DFT results

monoclinic Bi₂(SO₄)(TeO₃)₂ [C2/c], (3 1 0) face, outermost layer Bi, subsurface BiO, from the bulk band edges by HSE06 => surface electron affinity 2.04 eV